Calculated properties

With r2SCAN, we obtain for Al4As7Li9 (F-43m) a density ρ of 2.87 g/cc, an energy relative to competing phases of 137 meV atom⁻¹ and a cohesive energy (E_coh) of 3.05 eV per atom.
Calculations on Ag2CaO4 (I41/a) with PBE yield a formation energy from the elements of -1.0 eV per atom.
With r2SCAN, we obtain for SrEuF4 (P4/mmm) a density ρ of 5.37 g/cc, an energy relative to competing phases of 0 meV atom⁻¹ and a cohesive energy (E_coh) of 5.41 eV per atom.
Calculations on Ba3Cs4Mg10P10 (I4/mmm) with r2SCAN yield a formation energy from the elements of -0.9 eV per atom.
With PBEsol, we obtain for CNNaO (R3m) (+1% isotropic strain within the (0001) plane) a lowest optical-branch frequency at the BZ center (negative for an imaginary mode) of 112.2 cm-1.
Calculations on ordered K2Te0.75Se0.25 (Pm-3m) with PBEsol yield a S-wave velocity of the polycrystalline material of 1.708 km/s and an elastic-constant Debye temperature TD of 162.7 K.
Calculations on Cu grown at 365 K and 0.02 ML/s on Cu(100) under a strain of +2% with PBE barriers and bonds in kinetic Monte Carlo yield a log₁₀ of the island density N in cm⁻² of 12.39 and an uncovered seed fraction at 1 ML of 4.43 %.
With PBEsol, we obtain for ilmenite-type MgGeO3 (R-3) (at 4 GPa) a relative volume change of -2.143 %.
With r²SCAN+U, we obtain for F6MnPdRb2 (P4/mmm) a magnetic moment of 0.0 μB per atom.
Calculations on Hf3Nb2Te10 (P-3m1) with LDA (remark: doubtful: the average over energy may be far from the value at the Fermi level itself, and can even change the other way) yield an electronic DOS in a window of about ±0.4 eV centered on the Fermi energy of 0.468 states/eV per atom.
Calculations on H6K3Re (Fm-3m) with r2SCAN yield an average volume per atom of 16 Å³ per atom.
Calculations on LuCo2B6 (Immm) (compare: mixture) with LDA yield a theoretical Kohn–Sham gap in the local-density approximation (LDA) of 0.00 eV.
With LDA, we obtain for Re3VZr2 (R-3m) a magnetic moment of 0.0 μB per atom.
With r2SCAN, we obtain for Cs2Sb2Zr (Ibam) a density ρ of 4.14 g/cc, an energy relative to competing phases of -23 meV atom⁻¹ and a cohesive energy (E_coh) of 3.13 eV per atom.
With r2SCAN, we obtain for F12HIr2Na5 (C2) a magnetic moment of 0.0 μB per atom.
With PET-MAD-S 1.6 (machine-learned potential), we obtain for CMo2N2Ta (P3m1) a lowest optical-branch frequency at the BZ center (negative for an imaginary mode) of 126.7 cm-1.